[DFT-HSE06] Rb₃Pr₃P₄S₁₆ [P1̄], rubidium antisite on the praseodymium site (RbPr), Wyckoff position 2i (0.26, 0.72, 0.26) (remark: 4f levels left out): transition level above valence band (0/-1) = 0.70 eV, transition level below conduction band (0/-1) = 2.57 eV, transition level above valence band (-1/-2) = 0.81 eV, transition level below conduction band (-1/-2) = 2.46 eV
[DFT-HSE06] Ge₂ON₂ [Cmc2₁], hydrogen interstitial defect (Hᵢ): transition level above valence band (+1/-1) = 3.83 eV, transition level below conduction band (+1/-1) = 0.60 eV
[r²SCAN+rVV10 with HSE06 band edges] C₄H₈Li₂O₈ [P1̄], fluorine substitutional on oxygen (FO), Wyckoff position 2i (0.34, 0.23, 0.47): transition level above valence band (+1/0) = 3.70 eV, transition level below conduction band (+1/0) = 2.75 eV
[DD-RSH-CAM] Na₂LuMoO₄(PO₄) [Ibca], magnesium substitutional on lutetium (MgLu) (remark: further charges may be stable): transition level above valence band (0/-1) = 3.02 eV, transition level below conduction band (0/-1) = 5.17 eV
[r²SCAN with HSE06 band edges] IrAs₃ [Im3̄], carbon substitutional on arsenic (CAs): transition level above valence band (0/-1) = 0.00 eV, transition level below conduction band (0/-1) = 0.75 eV
[DD-RSH-CAM] Li3NbO4 [P2/c], interstitial Li (remark: further charges may be stable): transition level above valence band (+1/0) = 5.60 eV, transition level below conduction band (+1/0) = 1.44 eV
[r²SCAN with HSE06 band edges] CuMg₂GaS₄ [I4̄2m], magnesium-site vacancy (VMg) (remark: further charges may be stable): transition level above valence band (-1/-2) = 1.54 eV, transition level below conduction band (-1/-2) = 1.41 eV
[r²SCAN+rVV10 with HSE06 band edges] ordered Mg₀.₅Cd₀.₅Te [P4̄m2], tellurium-site vacancy (VTe) (remark: further charges may be stable): transition level above valence band (+2/0) = 1.05 eV, transition level below conduction band (+2/0) = 1.32 eV, transition level above valence band (0/-2) = 2.16 eV, transition level below conduction band (0/-2) = 0.21 eV
[r²SCAN with HSE06 band edges] Ba2DySbO6 [Fm-3m], W on Sb's site (remark: further charges may be stable; 4f levels left out): transition level above valence band (0/-1) = 4.50 eV
[PBE0] monoclinic HfO₂ [P2₁/c], strontium substitutional on hafnium (SrHf) (remark: the host may rearrange around Sr_Hf(0)): transition level above valence band (0/-2) = 1.59 eV
[DD-RSH-CAM] SrLaGaO₄ [I4mm], strontium-site vacancy (VSr): transition level above valence band (-1/-2) = 2.38 eV, transition level below conduction band (-1/-2) = 3.54 eV
[r²SCAN+rVV10 with HSE06 band edges] Cd₃Se₂S [Cc], sulfur antisite on the cadmium site (SCd), Wyckoff position 4a (0.02, 0.42, 0.01): transition level above valence band (-1/-2) = 1.61 eV, transition level below conduction band (-1/-2) = 0.07 eV
[DFT-HSE06] Zn₂AlO₂N [Cmc2₁], zinc-site vacancy (VZn) (remark: further charges may be stable): transition level above valence band (+2/0) = 0.30 eV, transition level below conduction band (+2/0) = 3.01 eV, transition level above valence band (0/-1) = 0.81 eV, transition level below conduction band (0/-1) = 2.50 eV, transition level above valence band (-1/-2) = 2.67 eV, transition level below conduction band (-1/-2) = 0.64 eV
[DD-RSH-CAM] Ag₂GeTe₂S [Cmc2₁], silver-site vacancy (VAg): transition level above valence band (0/-1) = 0.05 eV, transition level below conduction band (0/-1) = 0.74 eV
[PBE0] cubic Sc₂O₃, magnesium–vacancy complex (MgSc–VO) (remark: at or just beyond a band edge in HSE06): transition level above valence band (-1/-2) = 6.12 eV, transition level below conduction band (-1/-2) = 0.33 eV
[r²SCAN with HSE06 band edges] Ba₂CaC₆O₆N₆ [R3̄], nitrogen antisite on the oxygen site (NO): transition level above valence band (+1/0) = 0.93 eV, transition level below conduction band (+1/0) = 5.10 eV, transition level above valence band (0/-1) = 2.90 eV, transition level below conduction band (0/-1) = 3.13 eV
[DFT-HSE06] wurtzite GaN [P6₃mc], carbon–calcium complex (CN–CaGa): transition level above valence band (+2/-1) = 0.82 eV, transition level below conduction band (+2/-1) = 2.38 eV, transition level above valence band (-1/-2) = 2.72 eV, transition level below conduction band (-1/-2) = 0.48 eV
[DFT-HSE06] Sr₂Ge₂Se₅ [P2₁/c], nitrogen substitutional on selenium (NSe), at (0.1, 0.09, 0.94) on a 4e lattice site (remark: further charges may be stable): transition level above valence band (+1/-1) = 0.44 eV, transition level below conduction band (+1/-1) = 1.70 eV
[r²SCAN with HSE06 band edges] 4H-SiC, iron substitutional on carbon (FeC), Wyckoff position 2a (0, 0, 0.19): transition level above valence band (0/-1) = 3.05 eV, transition level below conduction band (0/-1) = 0.09 eV, transition level above valence band (-1/-2) = 3.08 eV, transition level below conduction band (-1/-2) = 0.06 eV
[r²SCAN with HSE06 band edges] wurtzite-derived Mg2SbN3 [Cmc21], Sb vacancy: transition level above valence band (+3/+2) = 0.35 eV, transition level below conduction band (+3/+2) = 2.35 eV, transition level above valence band (+2/+1) = 0.84 eV, transition level below conduction band (+2/+1) = 1.87 eV, transition level above valence band (+1/-1) = 2.25 eV, transition level below conduction band (+1/-1) = 0.45 eV
[r²SCAN with HSE06 band edges] CuGa₂AsSe₂ [I4̄m2], vanadium substitutional on copper (remark: further charges may be stable): transition level above valence band (+2/+1) = 0.19 eV, transition level below conduction band (+2/+1) = 0.70 eV
[DFT-HSE06] Lu₂O₂(O₂) [C2/m], nitrogen substitutional on oxygen (NO), Wyckoff position 4i (0.4, 0, 0.55): transition level above valence band (+1/0) = 2.01 eV, transition level below conduction band (+1/0) = 3.92 eV, transition level above valence band (0/-1) = 2.75 eV, transition level below conduction band (0/-1) = 3.18 eV
[DFT-HSE06] Cu₂CdGeSe₂S₂ [C2], indium substitutional on cadmium (InCd): transition level above valence band (+1/0) = 1.19 eV, transition level below conduction band (+1/0) = 0.01 eV
[DFT-r2SCAN] beta-Ga₂O₃ [C2/m], beryllium–zinc complex (BeGa–ZnGa) (remark: the host may rearrange around Be_Ga–Zn_Ga(+2); the host may rearrange around Be_Ga–Zn_Ga(+1)): transition level above valence band (+2/+1) = -0.35 eV